DFT results

compound & space group & system & theory & result \\
\hline
Hf3 O12 Sn1 Sr4 & P-1 & - & r2SCAN & splitting of the top two valence bands 0.00 eV \\
Ag1 Ga10 La2 & I4/mmm & - & r2SCAN & optical dielectric constant (real part, 633 nm) -5.4; imaginary part of the dielectric function at 633 nm 30 \\
F8 La1 Sb1 & P2$_{1}$/m & electrons & HSE06 with spin–orbit coupling & thermopower at 300 K for a doping level of 1e+18 cm⁻³ -488 μV/K; thermopower at 300 K for a doping level of 1e+19 cm⁻³ -292 μV/K; thermopower at 300 K for a doping level of 1e+20 cm⁻³ -120 μV/K; thermopower at 300 K for a doping level of 1e+21 cm⁻³ -31 μV/K \\
ordered Cd$_{0.5}$Zn$_{0.5}$Ga$_{2}$O$_{4}$ & R3m & same cell size and shape as CdZnIn$_{4}$O$_{8}$ & TASK & theoretical lowest direct band-gap energy E$_{dir}$ 1.721 eV \\